formula & symmetry & functional & result \\
\hline
cubic Ca4 N12 P6 S1 & I-43m, cubic & DFT (r2SCAN) & field gradient Vzz (N) 5.84 ×10²¹ V/m²; field gradient's asymmetry (N) 0.25; quadrupole coupling size (N) 2.89 MHz; highest NQR line (N) 2.34 MHz; field gradient Vzz (S) 0.00 ×10²¹ V/m² \\
C11H11NO2 & P21 & r²SCAN+rVV10 & field gradient Vzz (N) -4.68 ×10²¹ V/m²; field gradient's asymmetry (N) 0.20; quadrupole coupling size (N) 2.31 MHz; highest NQR line (N) 1.85 MHz \\
trigonal Br2 La2 P1 & P-3m1, trigonal & r²SCAN+rVV10 & field gradient Vzz (Br) -0.48 ×10²¹ V/m²; field gradient's asymmetry (Br) 0.00; quadrupole coupling size (Br) 3.62 MHz; highest NQR line (Br) 1.81 MHz \\
rhombohedral Co1 Mn3 O8 & R-3m, rhombohedral & r²SCAN+U & field gradient Vzz (Co) 16.5 ×10²¹ V/m²; field gradient's asymmetry (Co) 0.00; quadrupole coupling size (Co) 168 MHz; highest NQR line (Co) 36.0 MHz; field gradient Vzz (Mn) -2.76 ×10²¹ V/m²; field gradient's asymmetry (Mn) 0.13 \\